First-principles data

We ran r2SCAN on AuGaIn [P4/nmm] and found that its perceptual lightness L* is 87, its colour parameter a* is -3, its b* coordinate in CIELAB colour space is -7 and its CIELAB chroma is 8.
We ran r2SCAN on Mg6Sn3Sr2 [P-62m] and found that its perceptual lightness L* is 78, its colour parameter a* is -1, its b* coordinate in CIELAB colour space is -5 and its CIELAB chroma is 5.
When Cu3La2Ni [Pmm2] is calculated with r2SCAN, the perceptual lightness L* is 79, the colour parameter a* is 1, the b* coordinate in CIELAB colour space is 3 and the CIELAB chroma is 3.
When NbNiPdTe3 [P21/m] is calculated with r2SCAN+rVV10, the perceptual lightness L* is 73, the colour parameter a* is -1, the b* coordinate in CIELAB colour space is -1 and the CIELAB chroma is 1.
We ran r2SCAN on PdPt2Sr6 [P-31m] and found that its perceptual lightness L* is 77, its colour parameter a* is 1, its b* coordinate in CIELAB colour space is 22 and its CIELAB chroma is 22.
When Al3Co2Mg [P4/mmm] is calculated with r2SCAN, the perceptual lightness L* is 79, the colour parameter a* is 3, the b* coordinate in CIELAB colour space is 3 and the CIELAB chroma is 5.
When Ga2La2SrZn2 [R-3m] is calculated with r2SCAN, the perceptual lightness L* is 85, the colour parameter a* is -3, the b* coordinate in CIELAB colour space is 2 and the CIELAB chroma is 4.
We ran r2SCAN on Pt2AgAu [R-3m] and found that its perceptual lightness L* is 83, its colour parameter a* is 0.00, its b* coordinate in CIELAB colour space is 4 and its CIELAB chroma is 4.
We ran r2SCAN on CoFeNiPt [Pmmm] and found that its perceptual lightness L* is 84, its colour parameter a* is 1, its b* coordinate in CIELAB colour space is -1 and its CIELAB chroma is 1.
We ran r2SCAN on C2Hf3 [Fddd] and found that its perceptual lightness L* is 72, its colour parameter a* is 1, its b* coordinate in CIELAB colour space is 4 and its CIELAB chroma is 4.
When Al8CuZr2 [P4/mmm] is calculated with r2SCAN, the perceptual lightness L* is 76, the colour parameter a* is 4, the b* coordinate in CIELAB colour space is -2 and the CIELAB chroma is 4.
We ran r2SCAN on La2Si4Ta3 [P21/c] and found that its perceptual lightness L* is 75, its colour parameter a* is 0.00, its b* coordinate in CIELAB colour space is 2 and its CIELAB chroma is 2.
We ran r2SCAN on AuIn2La [I4/mmm] and found that its perceptual lightness L* is 86, its colour parameter a* is -1, its b* coordinate in CIELAB colour space is 9 and its CIELAB chroma is 10.
We ran r2SCAN on Ba3Mg2Zn4 [C2/m] and found that its perceptual lightness L* is 78, its colour parameter a* is 9, its b* coordinate in CIELAB colour space is 3 and its CIELAB chroma is 9.
When As3La6OP2 [C2/m] is calculated with r2SCAN+rVV10, the perceptual lightness L* is 62, the colour parameter a* is 3, the b* coordinate in CIELAB colour space is 1 and the CIELAB chroma is 3.
When Gd5Si4 [Pnma] is calculated with r2SCAN, the perceptual lightness L* is 73, the colour parameter a* is -1, the b* coordinate in CIELAB colour space is 0.00 and the CIELAB chroma is 1.
We ran r2SCAN on La2Ni3CuGa4 [P-4m2] and found that its perceptual lightness L* is 78, its colour parameter a* is 5, its b* coordinate in CIELAB colour space is 6 and its CIELAB chroma is 7.
We ran r2SCAN on Ti4MoFe3 [P4/mmm] and found that its perceptual lightness L* is 82, its colour parameter a* is 2, its b* coordinate in CIELAB colour space is 2 and its CIELAB chroma is 2.
We ran r2SCAN on ordered W0.25Mo0.75 [P4/mmm] and found that its perceptual lightness L* is 81, its colour parameter a* is 1, its b* coordinate in CIELAB colour space is -1 and its CIELAB chroma is 1.
When PtZnGa [P4/nmm] is calculated with r2SCAN, the perceptual lightness L* is 91, the colour parameter a* is -1, the b* coordinate in CIELAB colour space is 12 and the CIELAB chroma is 12.
When Y3Ru2Pd [P4/mmm] is calculated with r2SCAN, the perceptual lightness L* is 73, the colour parameter a* is 7, the b* coordinate in CIELAB colour space is 1 and the CIELAB chroma is 7.
When AgBa [Pm-3m] is calculated with r2SCAN, the perceptual lightness L* is 65, the colour parameter a* is -5, the b* coordinate in CIELAB colour space is -19 and the CIELAB chroma is 20.
We ran r2SCAN+rVV10 on Sr2BiSb2 [Immm] and found that its perceptual lightness L* is 75, its colour parameter a* is 0.00, its b* coordinate in CIELAB colour space is -1 and its CIELAB chroma is 1.
We ran r2SCAN+rVV10 on EuPSn [P4/nmm] and found that its perceptual lightness L* is 69, its colour parameter a* is 2, its b* coordinate in CIELAB colour space is 2 and its CIELAB chroma is 3.